DFT results

With HSE06 hybrid DFT, we obtain for tetragonal Ag₂BrGaSe₂ in I4̄m2, No. 119 a unit cell volume (12 atoms) of 320.8 Å³.
With DFT (PBEsol), we obtain for InGaP2 in P3m1 a conventional cell volume of 90.78 Å³ and a number of formula units Z of 1.
Calculations on Fe4CoPt in P2/m with r2SCAN meta-GGA yield a cell volume V (Z = 1) of 74.90 Å³ and a volume per atom of 12.48 Å³.
With r2SCAN meta-GGA, we obtain for TiCrB3 in Cmcm a unit cell volume of 170.8 Å³, a number of atoms in the cell of 20 and a volume per atom of 8.540 Å³.
Calculations on AlSb in P4/mmm with r2SCAN meta-GGA yield a volume of the conventional unit cell of 102.1 Å³, a number of formula units Z of 2 and a volume per atom of 25.51 Å³.
Calculations on Cs2W3O9(TeO3) in P63 with DFT (PBEsol) yield a volume of the unit cell (Z = 2) of 576.0 Å³.
With r2SCAN meta-GGA, we obtain for tetragonal Co₅Ru₄ in I4/mmm, No. 139 a unit-cell volume of 223.0 Å³ and a number of formula units Z of 2.
With r2SCAN meta-GGA, we obtain for rhombohedral Ba₂O₆SrU in R3̄, No. 148 a cell volume (hexagonal axes, 30 atoms) of 522.9 Å³ and a volume per atom of 17.43 Å³.
Calculations on bcc indium metal with CHGNet 0.3.0 (machine-learned potential) yield a unit cell volume of 56.27 Å³, a number of atoms in the cell of 2 and a volume per atom of 28.13 Å³.
Calculations on orthorhombic N₃Nb₂Ta in Amm2, No. 38 with DFT (PBE) yield a unit-cell volume (12 atoms) of 131.3 Å³.
With r²SCAN+D3(BJ), we obtain for Ti3C2Ge in P63/mmc a cell volume V of 145.0 Å³ and a number of formula units Z of 2.
Calculations on Sr2P2S6 in P21/c with r2SCAN meta-GGA yield a unit cell volume (20 atoms) of 484.6 Å³.
Calculations on orthorhombic Au₅Cs₃O₂Rb₄ in Immm, No. 71 with r2SCAN meta-GGA yield a unit cell volume of 939.1 Å³ and a number of formula units Z of 2.
Calculations on trigonal ClPZr in P3m1, No. 156 with r²SCAN+rVV10 yield a unit cell volume (Z = 1) of 71.70 Å³.
Calculations on orthorhombic Fe₃Ga₃Mn₂ in Pmmm, No. 47 with MACE-MPA-0 (machine-learned potential) yield a volume of the conventional unit cell (Z = 1) of 103.2 Å³ and a volume per atom of 12.91 Å³.
With SevenNet-l3i5 (machine-learned potential), we obtain for tetragonal Hf₄Ru₃Zn in P4/mmm, No. 123 a unit cell volume (Z = 1) of 139.5 Å³ and a volume per atom of 17.44 Å³.
Calculations on tetragonal AsOSbSr₄ in I4mm, No. 107 with r2SCAN meta-GGA yield a unit cell volume of 410.6 Å³, a number of formula units Z of 2 and a volume per atom of 29.33 Å³.
Calculations on Fe3Ni6Zn in P21/m with r2SCAN meta-GGA yield a volume of the conventional unit cell (Z = 2) of 222.8 Å³.
With GFN1-xTB (tight binding), we obtain for In2Al3P5 in Imm2 a volume of the conventional unit cell of 464.7 Å³, a number of formula units Z of 2 and a volume per atom of 23.23 Å³.
With r²SCAN+rVV10, we obtain for RbSnCl3 in R3c a cell volume V (hexagonal axes) of 951.9 Å³ and a number of formula units Z of 6.
With BLYP, we obtain for tetragonal IrO₄Ru in I4₁md, No. 109 a conventional cell volume (Z = 4) of 267.8 Å³.
Calculations on tetragonal Fe₂MnSi in P4/mmm, No. 123 with PET-OMat-S (machine-learned potential) yield a unit cell volume of 43.38 Å³, a number of atoms in the cell of 4 and a volume per atom of 10.84 Å³.
Calculations on orthorhombic Pb₃SSe₂ in Cmcm, No. 63 with r2SCAN meta-GGA yield a unit cell volume (24 atoms) of 693.5 Å³.
With PBE+D3(BJ), we obtain for monoclinic S₄SnTa in P2/m, No. 10 a unit cell volume (6 atoms) of 127.6 Å³.